First-principles data

At the MACE-MPA-0 (machine-learned potential) level, Hf4VC5 (#139) shows a volume of the conventional unit cell (20 atoms) of 239.4 Å³.
According to PBE, Na2PdS2 (#36) has a unit-cell volume of 411.0 Å³ and a number of atoms in the cell of 20.
According to rVV10, La2InSbTe6 (#8) has a volume of the conventional unit cell (Z = 2) of 752.3 Å³.
According to HSE06, Cs3BS3 (#14) has a cell volume of 978.0 Å³ and a number of formula units Z of 4.
According to PBEsol, CaCO3 (P21/c) has a volume of the conventional unit cell (20 atoms) of 193.4 Å³.
According to PET-MAD-S 1.6 (machine-learned potential), NaBi (#123) has a conventional cell volume of 56.64 Å³, a number of atoms in the cell of 2 and a volume per atom of 28.32 Å³.
At the PET-MAD-S 1.6 (machine-learned potential) level, YSc5P6 (#12) shows a cell volume V of 468.9 Å³ and a number of atoms in the cell of 24.
At the MACE-MPA-0 (machine-learned potential) level, CsH2PO3S (#8) shows a volume of the conventional unit cell (Z = 2) of 285.7 Å³.
According to PBEsol, Sr2FeMoO6 (Fm-3m) has a unit cell volume of 484.6 Å³, a number of formula units Z of 4 and a volume per atom of 12.12 Å³.
According to r2SCAN+rVV10, K2LiLaBi2 (P-4m2) has a conventional cell volume (Z = 1) of 227.3 Å³ and a volume per atom of 37.88 Å³.
At the PBEsol level, Cd2SeTe (#26) shows a unit cell volume of 248.4 Å³, a number of formula units Z of 2 and a volume per atom of 31.05 Å³.
At the r2SCAN+rVV10 level, Cd3(CO3)(SeO3)(OH)2 (#62) shows a volume of the conventional unit cell of 702.6 Å³, a number of formula units Z of 4 and a volume per atom of 11.71 Å³.